[r2SCAN] PrTh3(111) slab (space group Pm-3m, #221): specific surface energy = 1.00 J m⁻²
[r2SCAN] Sr3Pd4Ga2 (space group C2/m, #12): elastic stiffness constant C44 = 30.4 GPa, elastic stiffness constant C55 = 17.2 GPa, elastic stiffness constant C66 = 20.6 GPa, elastic stiffness constant C15 = -3.5 GPa, elastic stiffness constant C25 = 5.0 GPa, elastic stiffness constant C35 = 2.5 GPa
[RPBE] zinc-blende indium arsenide: cell parameter a = 6.255 Å [observed: a = 6.059 Å (zincblende)]
[r2SCAN] CuAu4Zn5 (space group P4/mmm, #123): elastic stiffness constant C11 = 139 GPa, elastic stiffness constant C12 = 133 GPa, elastic stiffness constant C13 = 131 GPa, elastic stiffness constant C33 = 153 GPa, elastic stiffness constant C44 = 57.5 GPa, elastic stiffness constant C66 = 61.3 GPa
[r2SCAN] ordered Sc3In0.5Al0.5 (space group P4/mmm, #123): unscreened Drude plasma energy = 2.72 eV, energy of the lowest-lying plasmon = 13.13 eV, Q_LSP (−ε′/ε″) at 633 nm = 0.45, solar absorptance α_s (opaque) = 43 %, visible light transmission (VLT) through a 10 nm film = 37 %, hyperbolic bandwidth = 0.00 eV
[HSE06] Ca(VxSc1−x)2O4 (x = 0.75) (space group P21/c, #14), chemically disordered alloy: calculated bandgap = 2.82 eV
[r2SCAN] In3Ga3P4As2 (space group P3m1): cell parameter a = 4.050 Å, c = 20.12 Å, D_calc = 4.806 g/cm^3, average nearest-neighbor distance = 2.442 Å
[r2SCAN] Mg5CdS6(131) slab (space group C2/m, #12), outermost layer Mg5CdS6, subsurface Mg5CdS6, from the bulk band edges: surface electron affinity (EA) = 2.71 eV
[r2SCAN] Cu3SiS4 (space group Pmn21, #31): worst-axis resistivity scaling figure of merit ρ_0 × λ = 31.3 ×10⁻¹⁶ Ω m²
[HSE06 fit to orders] triclinic copper metavanadate, transition: Néel: MFA antiferromagnetic ordering temperature T_N by total-energy mapping with the HSE06 hybrid functional = 14 K, HSE06 Weiss constant from a fit to ordered spin states = -13 K, magnon band width W_mag (HSE06 fit to spin configurations) = 8 meV, magnon velocity from HSE06 energy mapping = 5.2 km/s
[HSE06] wurtzite gallium nitride (space group P63mc, #186), Zn–H defect pair (Zn_Ga–H_i): total magnetic moment in charge state 0 = 0 Bohr magnetons
[r2SCAN+rVV10] RbFe2Se3 (space group Cmcm, #63), for T = 300 K: ω at 50% κ_ph accumulation = 45 cm⁻¹, ω at 90% κ_ph accumulation = 189 cm⁻¹